Simulation summary

[r2SCAN meta-GGA] orthorhombic Nb8SnAu3C4 [No. 44]: mean density of states in a window of roughly ±0.4 eV centred on E_F = 0.440 states/eV per atom, E_mix (ref. Nb2AuC and Nb2SnC, both P63/mmc) = -26.00 meV atom⁻¹
[DFT (PBEsol)] rhombohedral SnGe3Si10 [No. 160], In_Ge defect (site 2 of 3), 1 of 9 replaced: mean density of states in a window of roughly ±0.4 eV centred on E_F = 0.091 states/eV per atom
[r2SCAN meta-GGA] tetragonal Co3PtAl4 [No. 123], Ir_Co defect (site 3 of 3), 1 of 12 replaced: mean density of states in a window of roughly ±0.4 eV centred on E_F = 0.419 states/eV per atom
[DFT-LDA] monoclinic BaLaPd2P2 [No. 12]: mean density of states in a window of roughly ±0.4 eV centred on E_F = 0.339 states/eV per atom
[DFT (PBEsol)] monoclinic Mn3TeO8 [No. 3], O_i⁰ defect, periodic cell with 24 atoms: mean density of states in a window of roughly ±0.4 eV centred on E_F = 0.310 states/eV per atom, spin polarisation of the electronic states near the Fermi level = -5.87 %, net spin magnetisation per cell = 18 Bohr magnetons, largest local magnetic moment (spin contribution) = 2.719 Bohr magnetons
[rVV10] cubic IrPtGe [No. 216], Pd_Pt defect, 1 of 8 replaced: mean density of states in a window of roughly ±0.4 eV centred on E_F = 0.347 states/eV per atom
[HSE06 hybrid DFT] orthorhombic Cu3AgO4 [No. 69] (remark: doubtful: the average over energy may be far from the value at the Fermi level itself, and can even change the other way): mean density of states in a window of roughly ±0.4 eV centred on E_F = 0.327 states/eV per atom
[DFT (PBEsol)] tetragonal ScFe4Si2 [No. 136], V_Si⁰ defect, periodic cell with 28 atoms: mean density of states in a window of roughly ±0.4 eV centred on E_F = 0.882 states/eV per atom, spin polarisation of the electronic states near the Fermi level = -2.91 %, net spin magnetisation per cell = 16.34 Bohr magnetons, largest local magnetic moment (spin contribution) = 1.659 Bohr magnetons
[MS1] orthorhombic ordered HfVSi0.5Ge0.5 [No. 63]: mean density of states in a window of roughly ±0.4 eV centred on E_F = 0.536 states/eV per atom
[r2SCAN meta-GGA] hexagonal YZrZn6 [No. 187]: mean density of states in a window of roughly ±0.4 eV centred on E_F = 0.417 states/eV per atom
[AM05] orthorhombic Ag3AlF8 [No. 21], uniaxial [100] strain of +1%: mean density of states in a window of roughly ±0.4 eV centred on E_F = 0.533 states/eV per atom
[DFT (PBEsol)] Ta2CrRu [Fm-3m]: mean density of states in a window of roughly ±0.4 eV centred on E_F = 0.419 states/eV per atom